compound; symmetry; method; calculated band gap [eV]
tetragonal ZrCo2B2; I4/mmm; r2SCAN meta-GGA; 0.00
orthorhombic BPO4; C2221; GW (G0W0@r²SCAN); 10.69